Ga5Pd2MgCa2 (space group P4/mbm, #127) by r²SCAN => Re εr at 633 nm wavelength -11, Im(ε) at 633 nm 20
ZrHf3C2Se2 (space group P3m1, #156) by r²SCAN => Re εr at 633 nm wavelength -2.4, Im(ε) at 633 nm 13
RuNiTa6 (space group Pm-3, #200) by r²SCAN => Re εr at 633 nm wavelength -3.3, Im(ε) at 633 nm 40
Au3AgPt (space group C2/c, #15) by r²SCAN => Re εr at 633 nm wavelength -6.6, Im(ε) at 633 nm 14
V3C2P (space group P6_3/mmc, #194) by r²SCAN => Re εr at 633 nm wavelength -5.6, Im(ε) at 633 nm 22
Mo5Zr (space group C2/m, #12) by r²SCAN => Re εr at 633 nm wavelength -1.9, Im(ε) at 633 nm 31
Ga2Ru3Sc (space group P-3m1, #164) by r²SCAN => Re εr at 633 nm wavelength 1.5, Im(ε) at 633 nm 13
GaZnNb4C2 (space group P-6m2, #187) by r²SCAN => Re εr at 633 nm wavelength 4.0, Im(ε) at 633 nm 15
Sn7AgBa2 (space group P-4m2, #115) by r²SCAN => Re εr at 633 nm wavelength -4.6, Im(ε) at 633 nm 23
PdNiTi (space group C2/m, #12) by r²SCAN => Re εr at 633 nm wavelength 15, Im(ε) at 633 nm 21
Fe3Rh4Ge (space group P4/mmm) by r²SCAN => Re εr at 633 nm wavelength 1.3, Im(ε) at 633 nm 36
SrCuAgSi2 (space group I-4m2) by r²SCAN => Re εr at 633 nm wavelength 1.4, Im(ε) at 633 nm 7.5
Be2Zr3B4 (space group C2/m, #12) by r²SCAN => Re εr at 633 nm wavelength 2.6, Im(ε) at 633 nm 9.6
PdGe (space group P6_3/mmc, #194) by r²SCAN => Re εr at 633 nm wavelength -7.9, Im(ε) at 633 nm 12
AuCu6Pd5 (space group Cmmm, #65) by r²SCAN => Re εr at 633 nm wavelength -9.4, Im(ε) at 633 nm 18
CsCl-type PdYb by r²SCAN => Re εr at 633 nm wavelength -13, Im(ε) at 633 nm 11
ZnAu3Ni (space group Cmcm, #63) by r²SCAN => Re εr at 633 nm wavelength -6.3, Im(ε) at 633 nm 17
GaRu3Hf2 (space group P4/mmm, #123) by r²SCAN => Re εr at 633 nm wavelength 14, Im(ε) at 633 nm 17
AlY6S5 (space group C2/m, #12) by r²SCAN => Re εr at 633 nm wavelength -0.86, Im(ε) at 633 nm 8.7
InPt2Mg3Ca2 (space group Cm, #8) by r²SCAN => Re εr at 633 nm wavelength -9.7, Im(ε) at 633 nm 11
Sr2Ca2Pd3 (space group C2/m) by r²SCAN => Re εr at 633 nm wavelength -5.0, Im(ε) at 633 nm 9.2
Al2Fe3Si4 (space group Cmcm, #63) by r²SCAN => Re εr at 633 nm wavelength 13, Im(ε) at 633 nm 14
Ga2RhFe (space group P4/mmm, #123) by r²SCAN => Re εr at 633 nm wavelength 1.7, Im(ε) at 633 nm 22
InAuHf (space group I4/mmm, #139) by r²SCAN => Re εr at 633 nm wavelength 13, Im(ε) at 633 nm 32
SnInBa2O6 (space group Fm-3m, #225) by r²SCAN => Re εr at 633 nm wavelength 2.2, Im(ε) at 633 nm 0.24
InAu2AgSr (space group I-4m2, #119) by r²SCAN => Re εr at 633 nm wavelength -16, Im(ε) at 633 nm 12
Ga2ZnAu6 (space group C2/m, #12) by r²SCAN => Re εr at 633 nm wavelength -22, Im(ε) at 633 nm 16
AlNb3B4 (space group Pmmm, #47) by r²SCAN => Re εr at 633 nm wavelength 5.5, Im(ε) at 633 nm 22
W2Ti (space group P-3m1, #164) by r²SCAN => Re εr at 633 nm wavelength -0.11, Im(ε) at 633 nm 22
Pd2MnNb (space group P4/mmm, #123) by r²SCAN => Re εr at 633 nm wavelength 15, Im(ε) at 633 nm 35
RhPtTe3 (space group R-3m, #166) by r2SCAN+rVV10 => Re εr at 633 nm wavelength -1.3, Im(ε) at 633 nm 19
Rh2Ga3 (space group P-3m1) by r²SCAN => Re εr at 633 nm wavelength 0.22, Im(ε) at 633 nm 16